DFT results

With r²SCAN, we obtain for EuNiGe2 (space group Cmcm) a quadrupole coupling size (Ni) of 7.35 MHz and a highest NQR line (Ni) of 4.18 MHz. With a calculation of effective masses (r²SCAN on HSE06's structure, without spin-orbit coupling), we obtain for Zr3GeO8 (space group I-42m) a density-of-states mass of the electrons of 2.72 mₑ, a density-of-states mass of the holes of 4.14 mₑ, a mean hole mass of 2.62 mₑ, an electrons' least distance to the next band, among the states near their edge of 0.00 eV, an electron mass in the lightest direction of 1.13 mₑ and an electron mass in the heaviest direction of 3.85 mₑ. With PET-OMat-S (machine-learned potential), we obtain for MoMnGe (space group P-62m) (remark: doubtful: it relaxed to a cell whose proportions differ from the given one's by over 8%) a bulk modulus of 97 GPa. Calculations on nickel incorporated on the platinum sublattice (next to 8 Co, 2 Nb and 2 Ti) in Ti2NbCo6Pt3 (space group Pm) (1 out of 6) with HSE06 yield a density of states within about 0.4 eV of the Fermi level of 0.285 states/eV per atom, a spin polarisation near the Fermi level of -28.49 %, a net spin moment of the cell of 9.367 μB and a largest spin moment on one atom of 1.903 μB. Calculations on Hf3FeCo2 (space group P4/mmm) with PBEsol+SOC yield a calculated band gap of 0.00 eV. Calculations on MgBeSi2As4 (space group I-4) with r²SCAN yield a bulk over shear modulus of 1.68, a longitudinal sound speed of 5.87 km/s, a transverse sound speed of 3.38 km/s, a mean sound speed of 3.75 km/s, a Debye temperature of 404 K and a minimum lattice thermal conductivity of 0.92 W/(m K). Calculations on C24H30N4O6P2 (space group P-1) with r²SCAN+rVV10 shifted to the HSE06 gap yield a refractive index at 589 nm (at 3° from c) of 1.71, a refractive index at 589 nm (at 30° from a) of 1.78 and a refractive index at 589 nm (at 52° from b) of 2.04. With r²SCAN, we obtain for the 189Os Mössbauer spectrum of Tl2CaOsO6 (space group C2/m) an isomer shift against a source of ¹⁸⁹Ir (Os) of -2.43 mm/s. Calculations on Ti4AuSnC2 (space group P-6m2) with r²SCAN yield a unscreened plasma energy of free electrons of 3.18 eV, a least unscreened plasma energy over polarisations of 2.30 eV, a lowest plasmon of 15.21 eV, a sunlight absorbed by an opaque piece of 45 %, a daylight through a 10 nm film of 25 % and a width of hyperbolic range of 0.00 eV. Calculations on HgZn3STe3 (space group R3m) ((0001) plane strained biaxially by +0.75%) with r²SCAN yield a lattice constant a of 4.309 Å, a lattice constant c of 42.00 Å, a density of 5.987 g/cm³, a mean distance to the nearest neighbour of 2.565 Å, a shortest distance from Zn to its first shell of neighbours of 2.326 Å and a longest distance from Zn to its first shell of neighbours of 2.643 Å. Calculations on the Si 2p core level of YIrSi (space group Pnma) (reference: silicon, in space group 227) with r²SCAN yield a binding energy from the Fermi level of 98.84 eV, a binding energy shift of 0.05 eV, an initial state part of the shift of 0.35 eV and a screening part of the shift of -0.30 eV. With HSE06, we obtain for trigonal GST147 a calculated widest gap near the Fermi level of 0.541 eV and a calculated gap between filled and empty levels of 0.541 eV. As measured, GeSb4Te7 (amorphous) has an optical gap of 0.5 eV (film, optical transmission).